r2SCAN gives Cu2YAs2O4Te2 (C2/m) a width of hyperbolic range of 0.49 eV and a mean interband ε2 from 800 to 2500 nm of 5.2.
r2SCAN predicts that Ag5PtCa6 (Cmmm) has a width of hyperbolic range of 0.00 eV and a mean interband ε2 from 800 to 2500 nm of 9.9.